Simulation summary

Task: estimate the r²SCAN result for H18Mg8Os3Si (Cmmm, orthorhombic).
Answer: cell volume V 568.2 Å³ and number of formula units Z 2

Task: estimate the PET-OMat-S (machine-learned potential) result for rock-salt CaTe (Fm-3m, cubic).
Answer: volume of the conventional unit cell 262.1 Å³ and number of formula units Z 4

Q: What does MACE-MPA-0 (machine-learned potential) give for CoMn2Ni3 (P3m1, trigonal)?
A: The unit cell volume is 66.78 Å³, the number of formula units Z is 1 and the volume per atom is 11.13 Å³.

Q: What does PET-OMat-S (machine-learned potential) give for S5Se3Sn4 (R3m, rhombohedral)?
A: The unit cell volume (hexagonal axes, 36 atoms) is 921.4 Å³.

Q: What does HSE06 give for Ca3AlN (Pm-3m)?
A: The volume of the unit cell is 117.8 Å³ and the number of formula units Z is 1.

Task: estimate the PET-OMAD-S (machine-learned potential) result for S2SeSn4Te (Cmmm, orthorhombic).
Answer: unit cell volume 420.7 Å³, number of formula units Z 2 and volume per atom 26.29 Å³

Q: What does r2SCAN+rVV10 give for Zr2CdTe (Fm-3m)?
A: The volume of the unit cell is 348.6 Å³ and the number of formula units Z is 4.

Q: What does HSE06 give for TeTl2 (P-3m1, trigonal)?
A: The unit cell volume is 113.0 Å³ and the number of formula units Z is 1.

Q: What does r2SCAN+U give for MnO4Pt3 (Cmmm, orthorhombic)?
A: The unit-cell volume (Z = 2) is 209.3 Å³.

Q: What does r²SCAN give for CsCu3O2 (P-3m1, trigonal)?
A: The unit-cell volume (6 atoms) is 126.2 Å³ and the volume per atom is 21.04 Å³.

Q: What does r²SCAN give for In4N5Sc (Pmc2_1, orthorhombic)?
A: The volume of the unit cell is 1226 Å³, the number of formula units Z is 8 and the volume per atom is 15.33 Å³.

Q: What does PET-OMat-S (machine-learned potential) give for HgP2Sr2 (Ibam, orthorhombic)?
A: The unit cell volume is 558.4 Å³ and the number of atoms in the cell is 20.